Computed values

compound  symmetry  case  method  remark  result
tetragonal niobium cobalt indium antimonide (Nb2Co2InSb)  I-42d, No. 122  electrons  HSE06 + spin-orbit coupling  -  Seebeck coefficient (1e+18 cm⁻³ doping, 600 K) -670 uV/K; Seebeck coefficient (1e+19 cm⁻³ doping, 600 K) -473 uV/K; Seebeck coefficient (1e+20 cm⁻³ doping, 600 K) -280 uV/K; Seebeck coefficient (1e+21 cm⁻³ doping, 600 K) -112 uV/K
orthorhombic barium titanium oxide (Ba3Ti2O7)  Fmm2, No. 42  holes  HSE06 + spin-orbit coupling  -  Seebeck coefficient (1e+18 cm⁻³ doping, 600 K) 841 uV/K; Seebeck coefficient (1e+19 cm⁻³ doping, 600 K) 643 uV/K; Seebeck coefficient (1e+20 cm⁻³ doping, 600 K) 444 uV/K; Seebeck coefficient (1e+21 cm⁻³ doping, 600 K) 246 uV/K
orthorhombic AgNO2  Imm2, No. 44  holes  r2SCAN + spin-orbit coupling  The undoped crystal's own electrons and holes change the coefficient by 10 μV/K or more up to 10¹⁸ per cm³ at 900 K, and the second set's often at heavier doping and lower temperature too. Those values hang on the gap, and on giving electrons and holes the same relaxation time. r2SCAN usually makes a gap too narrow. HSE06 gives these bands a gap of 2.65 eV  Seebeck coefficient (1e+18 cm⁻³ doping, 600 K) 755 uV/K; Seebeck coefficient (1e+19 cm⁻³ doping, 600 K) 556 uV/K; Seebeck coefficient (1e+20 cm⁻³ doping, 600 K) 360 uV/K; Seebeck coefficient (1e+21 cm⁻³ doping, 600 K) 181 uV/K
Ba2PdTiO6  Fm-3m  holes  r2SCAN + spin-orbit coupling  The undoped crystal's own electrons and holes change the coefficient by 10 μV/K or more up to 10¹⁹ per cm³ at 600 K and up to 10²⁰ at 900 K, and the second set's often at heavier doping and lower temperature too. Those values, of which some even have their sign reversed, hang on the gap, and on giving electrons and holes the same relaxation time. r2SCAN usually makes a gap too narrow. HSE06 gives these bands a gap of 2.05 eV  Seebeck coefficient (1e+18 cm⁻³ doping, 600 K) 227 uV/K; Seebeck coefficient (1e+19 cm⁻³ doping, 600 K) 640 uV/K; Seebeck coefficient (1e+20 cm⁻³ doping, 600 K) 452 uV/K; Seebeck coefficient (1e+21 cm⁻³ doping, 600 K) 259 uV/K
YZn3N3  P63/mmc  holes  r2SCAN + spin-orbit coupling  The undoped crystal's own electrons and holes change the coefficient by 10 μV/K or more up to 10¹⁸ per cm³ at 900 K, and the second set's often at heavier doping and lower temperature too. Those values hang on the gap, and on giving electrons and holes the same relaxation time. r2SCAN usually makes a gap too narrow. HSE06 gives these bands a gap of 1.84 eV  Seebeck coefficient (1e+18 cm⁻³ doping, 600 K) 649 uV/K; Seebeck coefficient (1e+19 cm⁻³ doping, 600 K) 451 uV/K; Seebeck coefficient (1e+20 cm⁻³ doping, 600 K) 257 uV/K; Seebeck coefficient (1e+21 cm⁻³ doping, 600 K) 77 uV/K
monoclinic ordered In0.5GaAl0.5O3  C2/c, No. 15  holes  r2SCAN + spin-orbit coupling  -  Seebeck coefficient (1e+18 cm⁻³ doping, 600 K) 763 uV/K; Seebeck coefficient (1e+19 cm⁻³ doping, 600 K) 564 uV/K; Seebeck coefficient (1e+20 cm⁻³ doping, 600 K) 366 uV/K; Seebeck coefficient (1e+21 cm⁻³ doping, 600 K) 168 uV/K
monoclinic yttrium magnesium platinum oxide (Y2MgPtO6)  P2_1/c, No. 14  holes  r2SCAN + spin-orbit coupling  -  Seebeck coefficient (1e+18 cm⁻³ doping, 600 K) 718 uV/K; Seebeck coefficient (1e+19 cm⁻³ doping, 600 K) 520 uV/K; Seebeck coefficient (1e+20 cm⁻³ doping, 600 K) 325 uV/K; Seebeck coefficient (1e+21 cm⁻³ doping, 600 K) 148 uV/K
cubic intermetallic TiRuIrGa  F-43m, No. 216  electrons  r2SCAN + spin-orbit coupling  The undoped crystal's own electrons and holes change the coefficient by 10 μV/K or more up to 10²⁰ per cm³ at 300 K, up to 10²⁰ at 600 K and up to 10²¹ at 900 K, and the second set's often at heavier doping and lower temperature too. Those values, of which some even have their sign reversed, hang on the gap, and on giving electrons and holes the same relaxation time. HSE06 gives these bands a gap of 0.52 eV  Seebeck coefficient (1e+18 cm⁻³ doping, 600 K) 27 uV/K; Seebeck coefficient (1e+19 cm⁻³ doping, 600 K) 12 uV/K; Seebeck coefficient (1e+20 cm⁻³ doping, 600 K) -124 uV/K; Seebeck coefficient (1e+21 cm⁻³ doping, 600 K) -163 uV/K
cubic I6Rb2Te  -  electrons  r2SCAN + spin-orbit coupling  -  Seebeck coefficient (1e+18 cm⁻³ doping, 600 K) -541 uV/K; Seebeck coefficient (1e+19 cm⁻³ doping, 600 K) -344 uV/K; Seebeck coefficient (1e+20 cm⁻³ doping, 600 K) -162 uV/K; Seebeck coefficient (1e+21 cm⁻³ doping, 600 K) -38 uV/K
BiGa2BO6  C2/c  holes  r2SCAN + spin-orbit coupling  -  Seebeck coefficient (1e+18 cm⁻³ doping, 600 K) 735 uV/K; Seebeck coefficient (1e+19 cm⁻³ doping, 600 K) 536 uV/K; Seebeck coefficient (1e+20 cm⁻³ doping, 600 K) 339 uV/K; Seebeck coefficient (1e+21 cm⁻³ doping, 600 K) 147 uV/K
rhombohedral copper niobium nitride (CuNbN2)  R-3m, No. 166  holes  HSE06 + spin-orbit coupling  -  Seebeck coefficient (1e+18 cm⁻³ doping, 600 K) 509 uV/K; Seebeck coefficient (1e+19 cm⁻³ doping, 600 K) 320 uV/K; Seebeck coefficient (1e+20 cm⁻³ doping, 600 K) 186 uV/K; Seebeck coefficient (1e+21 cm⁻³ doping, 600 K) 142 uV/K
monoclinic CoGeS  P2_1/c, No. 14  electrons  r2SCAN + spin-orbit coupling  The undoped crystal's own electrons and holes change the coefficient by 10 μV/K or more up to 10¹⁹ per cm³ at 300 K, up to 10²⁰ at 600 K and up to 10²¹ at 900 K, and the second set's often at heavier doping and lower temperature too. Those values, of which some even have their sign reversed, hang on the gap, and on giving electrons and holes the same relaxation time. r2SCAN usually makes a gap too narrow. HSE06 gives these bands a gap of 0.39 eV  Seebeck coefficient (1e+18 cm⁻³ doping, 600 K) 146 uV/K; Seebeck coefficient (1e+19 cm⁻³ doping, 600 K) 116 uV/K; Seebeck coefficient (1e+20 cm⁻³ doping, 600 K) -171 uV/K; Seebeck coefficient (1e+21 cm⁻³ doping, 600 K) -186 uV/K
wollastonite (CaO3Si)  P-1, No. 2  holes  HSE06 + spin-orbit coupling  The holes are so heavy that they may hop rather than move in bands, which the calculation assumes  Seebeck coefficient (1e+18 cm⁻³ doping, 600 K) 790 uV/K; Seebeck coefficient (1e+19 cm⁻³ doping, 600 K) 592 uV/K; Seebeck coefficient (1e+20 cm⁻³ doping, 600 K) 394 uV/K; Seebeck coefficient (1e+21 cm⁻³ doping, 600 K) 197 uV/K
Ca2LaSbO6  P21/c  electrons  HSE06 + spin-orbit coupling  -  Seebeck coefficient (1e+18 cm⁻³ doping, 600 K) -590 uV/K; Seebeck coefficient (1e+19 cm⁻³ doping, 600 K) -394 uV/K; Seebeck coefficient (1e+20 cm⁻³ doping, 600 K) -218 uV/K; Seebeck coefficient (1e+21 cm⁻³ doping, 600 K) -109 uV/K
tetragonal barium bismuth oxide (Ba2Bi2O5)  P4/mmm, No. 123  holes  HSE06 + spin-orbit coupling  -  Seebeck coefficient (1e+18 cm⁻³ doping, 600 K) -33 uV/K; Seebeck coefficient (1e+19 cm⁻³ doping, 600 K) -29 uV/K; Seebeck coefficient (1e+20 cm⁻³ doping, 600 K) 14 uV/K
Zn(OH)F  Pnma  electrons  r2SCAN + spin-orbit coupling  -  Seebeck coefficient (1e+18 cm⁻³ doping, 600 K) -468 uV/K; Seebeck coefficient (1e+19 cm⁻³ doping, 600 K) -274 uV/K; Seebeck coefficient (1e+20 cm⁻³ doping, 600 K) -106 uV/K
cubic intermetallic TiRuRhGa  F-43m, No. 216  electrons  r2SCAN + spin-orbit coupling  The undoped crystal's own electrons and holes change the coefficient by 10 μV/K or more up to 10²¹ per cm³ at 300 K, up to 10²¹ at 600 K and up to 10²¹ at 900 K, and the second set's often at heavier doping and lower temperature too. Those values hang on the overlap, and on giving electrons and holes the same relaxation time. HSE06 gives these bands a gap of 0.09 eV  Seebeck coefficient (1e+18 cm⁻³ doping, 600 K) -25 uV/K; Seebeck coefficient (1e+19 cm⁻³ doping, 600 K) -27 uV/K; Seebeck coefficient (1e+20 cm⁻³ doping, 600 K) -44 uV/K; Seebeck coefficient (1e+21 cm⁻³ doping, 600 K) -78 uV/K
cubic samarium nitride (SmN)  Fm-3m, No. 225  holes  HSE06  -  Seebeck coefficient (1e+18 cm⁻³ doping, 600 K) 587 uV/K; Seebeck coefficient (1e+19 cm⁻³ doping, 600 K) 421 uV/K; Seebeck coefficient (1e+20 cm⁻³ doping, 600 K) 235 uV/K; Seebeck coefficient (1e+21 cm⁻³ doping, 600 K) 120 uV/K
tetragonal barium molybdenum oxide (BaMoO4)  I4_1/amd, No. 141  holes  r2SCAN + spin-orbit coupling  -  Seebeck coefficient (1e+18 cm⁻³ doping, 600 K) 854 uV/K; Seebeck coefficient (1e+19 cm⁻³ doping, 600 K) 655 uV/K; Seebeck coefficient (1e+20 cm⁻³ doping, 600 K) 457 uV/K; Seebeck coefficient (1e+21 cm⁻³ doping, 600 K) 259 uV/K
orthorhombic holmium telluride (HoTe3)  Cmcm, No. 63  electrons  r2SCAN + spin-orbit coupling  The undoped crystal's own electrons and holes change the coefficient by 10 μV/K or more up to 10²¹ per cm³ at 300 K, up to 10²¹ at 600 K and up to 10²¹ at 900 K, and the second set's often at heavier doping and lower temperature too. Those values hang on the overlap, and on giving electrons and holes the same relaxation time. r2SCAN can close a real gap  Seebeck coefficient (1e+18 cm⁻³ doping, 600 K) -6 uV/K; Seebeck coefficient (1e+19 cm⁻³ doping, 600 K) -6 uV/K; Seebeck coefficient (1e+20 cm⁻³ doping, 600 K) -6 uV/K; Seebeck coefficient (1e+21 cm⁻³ doping, 600 K) -4 uV/K
tetragonal AgFSrTe  P4/nmm, No. 129  holes  r2SCAN + spin-orbit coupling  -  Seebeck coefficient (1e+18 cm⁻³ doping, 600 K) 580 uV/K; Seebeck coefficient (1e+19 cm⁻³ doping, 600 K) 382 uV/K; Seebeck coefficient (1e+20 cm⁻³ doping, 600 K) 196 uV/K; Seebeck coefficient (1e+21 cm⁻³ doping, 600 K) 86 uV/K
rhombohedral indium gallium oxide (InGaO3)  R-3, No. 148  electrons  r2SCAN + spin-orbit coupling  -  Seebeck coefficient (1e+18 cm⁻³ doping, 600 K) -388 uV/K; Seebeck coefficient (1e+19 cm⁻³ doping, 600 K) -199 uV/K; Seebeck coefficient (1e+20 cm⁻³ doping, 600 K) -64 uV/K
rhombohedral O6Pb2SbTm  R-3, No. 148  electrons  r2SCAN + spin-orbit coupling  -  Seebeck coefficient (1e+18 cm⁻³ doping, 600 K) -591 uV/K; Seebeck coefficient (1e+19 cm⁻³ doping, 600 K) -394 uV/K; Seebeck coefficient (1e+20 cm⁻³ doping, 600 K) -205 uV/K; Seebeck coefficient (1e+21 cm⁻³ doping, 600 K) -67 uV/K
monoclinic B3LaO10Sr4  Cm, No. 8  holes  r2SCAN + spin-orbit coupling  -  Seebeck coefficient (1e+18 cm⁻³ doping, 600 K) 772 uV/K; Seebeck coefficient (1e+19 cm⁻³ doping, 600 K) 574 uV/K; Seebeck coefficient (1e+20 cm⁻³ doping, 600 K) 375 uV/K; Seebeck coefficient (1e+21 cm⁻³ doping, 600 K) 177 uV/K
monoclinic barium gold selenide (BaAuSe3)  P2_1/m, No. 11  holes  HSE06 + spin-orbit coupling  -  Seebeck coefficient (1e+18 cm⁻³ doping, 600 K) -1 uV/K; Seebeck coefficient (1e+19 cm⁻³ doping, 600 K) -1 uV/K; Seebeck coefficient (1e+20 cm⁻³ doping, 600 K) -1 uV/K; Seebeck coefficient (1e+21 cm⁻³ doping, 600 K) -7 uV/K
monoclinic Ba2LaO6Sb  C2/m, No. 12  holes  HSE06 + spin-orbit coupling  The holes are so heavy that they may hop rather than move in bands, which the calculation assumes  Seebeck coefficient (1e+18 cm⁻³ doping, 600 K) 845 uV/K; Seebeck coefficient (1e+19 cm⁻³ doping, 600 K) 647 uV/K; Seebeck coefficient (1e+20 cm⁻³ doping, 600 K) 448 uV/K; Seebeck coefficient (1e+21 cm⁻³ doping, 600 K) 249 uV/K
orthorhombic ordered Mg0.25Cd0.5Zn0.25O  Imma, No. 74  holes  HSE06 + spin-orbit coupling  -  Seebeck coefficient (1e+18 cm⁻³ doping, 600 K) 785 uV/K; Seebeck coefficient (1e+19 cm⁻³ doping, 600 K) 586 uV/K; Seebeck coefficient (1e+20 cm⁻³ doping, 600 K) 389 uV/K; Seebeck coefficient (1e+21 cm⁻³ doping, 600 K) 198 uV/K
rhombohedral Ag3S3SeV  R3m, No. 160  electrons  r2SCAN + spin-orbit coupling  The undoped crystal's own electrons and holes change the coefficient by 10 μV/K or more up to 10¹⁸ per cm³ at 600 K and up to 10²⁰ at 900 K, and the second set's often at heavier doping and lower temperature too. Those values, of which some even have their sign reversed, hang on the gap, and on giving electrons and holes the same relaxation time. r2SCAN usually makes a gap too narrow. HSE06 gives these bands a gap of 1.67 eV; The electrons are so heavy that they may hop rather than move in bands, which the calculation assumes  Seebeck coefficient (1e+18 cm⁻³ doping, 600 K) -449 uV/K; Seebeck coefficient (1e+19 cm⁻³ doping, 600 K) -656 uV/K; Seebeck coefficient (1e+20 cm⁻³ doping, 600 K) -464 uV/K; Seebeck coefficient (1e+21 cm⁻³ doping, 600 K) -262 uV/K
tetragonal magnesium gold oxide (MgAu2O4)  I4_1/a, No. 88  holes  r2SCAN + spin-orbit coupling  -  Seebeck coefficient (1e+18 cm⁻³ doping, 600 K) 778 uV/K; Seebeck coefficient (1e+19 cm⁻³ doping, 600 K) 579 uV/K; Seebeck coefficient (1e+20 cm⁻³ doping, 600 K) 383 uV/K; Seebeck coefficient (1e+21 cm⁻³ doping, 600 K) 189 uV/K
triclinic La2MgO12Sr2Ti3  P1, No. 1  electrons  r2SCAN + spin-orbit coupling  -  Seebeck coefficient (1e+18 cm⁻³ doping, 600 K) -625 uV/K; Seebeck coefficient (1e+19 cm⁻³ doping, 600 K) -427 uV/K; Seebeck coefficient (1e+20 cm⁻³ doping, 600 K) -229 uV/K; Seebeck coefficient (1e+21 cm⁻³ doping, 600 K) -53 uV/K
rhombohedral As8Te9  R-3m, No. 166  holes  HSE06 + spin-orbit coupling  -  Seebeck coefficient (1e+18 cm⁻³ doping, 600 K) -44 uV/K; Seebeck coefficient (1e+19 cm⁻³ doping, 600 K) -31 uV/K; Seebeck coefficient (1e+20 cm⁻³ doping, 600 K) 77 uV/K; Seebeck coefficient (1e+21 cm⁻³ doping, 600 K) 58 uV/K
orthorhombic silver sulfide (Ag2S3)  Fdd2, No. 43  electrons  r2SCAN + spin-orbit coupling  The undoped crystal's own electrons and holes change the coefficient by 10 μV/K or more up to 10¹⁸ per cm³ at 900 K, and the second set's often at heavier doping and lower temperature too. Those values hang on the gap, and on giving electrons and holes the same relaxation time. r2SCAN usually makes a gap too narrow. HSE06 gives these bands a gap of 1.71 eV  Seebeck coefficient (1e+18 cm⁻³ doping, 600 K) -646 uV/K; Seebeck coefficient (1e+19 cm⁻³ doping, 600 K) -449 uV/K; Seebeck coefficient (1e+20 cm⁻³ doping, 600 K) -260 uV/K; Seebeck coefficient (1e+21 cm⁻³ doping, 600 K) -112 uV/K